{"formula": "TaRuAs", "sg": "F-43m, no. 216", "case": "Ru vacancy", "xc": "DFT-HSE06", "double donor level (+1/+2) above Ev [eV]": 1.08, "double donor level (+1/+2) below Ec [eV]": 0.25, "donor level (0/+1) above Ev [eV]": 1.10, "donor level (0/+1) below Ec [eV]": 0.23, "acceptor level (−1/0) above Ev [eV]": 1.19, "acceptor level (−1/0) below Ec [eV]": 0.14}
{"formula": "Tb2SiCl2", "sg": "P-3m1", "case": "interstitial Tb", "xc": "r2SCAN+rVV10 with HSE06 band edges", "remark": "further charges may be stable; 4f levels left out", "triple donor level (+2/+3) above Ev [eV]": 0.05, "triple donor level (+2/+3) below Ec [eV]": 0.14}
{"formula": "R-Nb2O5", "sg": "C2/m", "case": "N on O's site, site 4i at 0.15 0 0.51", "xc": "DFT-HSE06", "remark": "further charges may be stable", "triple donor level (+2/+3) above Ev [eV]": 2.11, "triple donor level (+2/+3) below Ec [eV]": 1.70, "transition level (−1/+2) above Ev [eV]": 2.43, "transition level (−1/+2) below Ec [eV]": 1.39}
{"formula": "m-zirconium oxide", "case": "defect pair of a Sr-on-Zr substitution and a Ta-on-Zr substitution", "xc": "DFT-HSE06", "remark": "the host may rearrange around Sr_Zr–Ta_Zr(+1)", "transition level (−1/+1) above Ev [eV]": 1.06, "transition level (−1/+1) below Ec [eV]": 4.14}